| Compound | Space group | Theory | Result |
|---|---|---|---|
| strontium ruthenium rhodium germanide (SrRuRhGe2) | I-4m2, #119 | r2SCAN | Ru 4d electron count per atom (filled states) 7.6; barycentre of the filled part of the Ru 4d band referenced to the Fermi energy -2.19 eV; Rh 4d electron count per atom (filled states) 8.5; barycentre of the filled part of the Rh 4d band referenced to the Fermi energy -2.73 eV; Ge 4s electron count per atom (filled states) 1.5; barycentre of the filled part of the Ge 4s band referenced to the Fermi energy -9.00 eV |
| La-Rh-Al compound La2Rh2Al | C2/c, #15 | r2SCAN | Al 3p electron count per atom (filled states) 2.0; barycentre of the filled part of the Al 3p band referenced to the Fermi energy -2.44 eV |
| Rh6PtCu | C2/m | r2SCAN | Rh 4d electron count per atom (filled states) 8.2; barycentre of the filled part of the Rh 4d band referenced to the Fermi energy -2.94 eV; Pt 5d electron count per atom (filled states) 8.8; barycentre of the filled part of the Pt 5d band referenced to the Fermi energy -4.08 eV; Cu 3d electron count per atom (filled states) 9.7; barycentre of the filled part of the Cu 3d band referenced to the Fermi energy -2.65 eV |
| Ba2Mg4InGe3 | P-4m2 | r2SCAN | Ba 5p electron count per atom (filled states) 6.0; barycentre of the filled part of the Ba 5p band referenced to the Fermi energy -13.64 eV; In 5s electron count per atom (filled states) 1.6; barycentre of the filled part of the In 5s band referenced to the Fermi energy -5.15 eV; In 5p electron count per atom (filled states) 2.8; barycentre of the filled part of the In 5p band referenced to the Fermi energy -1.92 eV |